## SmOCl [P4/nmm], (001) surface, ending in Cl over Sm
r²SCAN results
remark: 4f levels left out
tensile surface stress averaged over directions: 1.9 N/m

## tetragonal Au4Ga3 [I4/mmm, tetragonal], (001) facet, Ga-terminated, with Au beneath
r²SCAN results
tensile surface stress averaged over directions: 2.9 N/m

## rock-salt lanthanum monoantimonide [Fm-3m, cubic], (111) facet, terminated by a half layer of Sb, with La beneath
r2SCAN+rVV10 results
tensile surface stress averaged over directions: -0.4 N/m

## trigonal K3YV2O8 [P-3m1, trigonal], (0001) facet, terminated by a half layer of K, with O beneath
r²SCAN results
tensile surface stress averaged over directions: 0.1 N/m

## monoclinic KSbS2 [C2/c, monoclinic], (010) facet, K-terminated, with Sb beneath
r2SCAN+rVV10 results
tensile surface stress averaged over directions: 0.2 N/m

## monoclinic CuMg2O3 [C2/m, monoclinic], (201) facet, O-terminated, with CuMg2O beneath
r²SCAN results
tensile surface stress averaged over directions: 2.9 N/m

## orthorhombic Pb5ZrTi4O15 (PZT 20/80) [Cmm2, orthorhombic], (010) facet, terminated by a half layer of O, with PbTiO, 2 O, PbTiO, 2 O and PbZrO beneath
r²SCAN results
tensile surface stress averaged over directions: -0.6 N/m

## monoclinic Ba8CuIn2 [C2/m, monoclinic], (201) facet, Ba-terminated, with Ba and Ba beneath
r²SCAN results
tensile surface stress averaged over directions: 0.7 N/m

## Y2B3C2 [Cmmm], (111) surface, ending in B over YC
r²SCAN results
tensile surface stress averaged over directions: 0.7 N/m

## V2Ru3Zn [P4/mmm], (100) surface, ending in half a plane of Ru over V2Zn
r²SCAN results
tensile surface stress averaged over directions: 1.8 N/m

## tetragonal Hf4NbC4 [I4/m, tetragonal], (001) facet, Hf4NbC4-terminated, with Hf4NbC4 beneath
r²SCAN results
tensile surface stress averaged over directions: 3.3 N/m

## cubic Ni2FeO4 [Fd-3m, cubic], (110) facet, terminated by a half layer of O, with a half layer of Ni, a half layer of O and NiFeO2 beneath
r²SCAN results
tensile surface stress averaged over directions: 0.3 N/m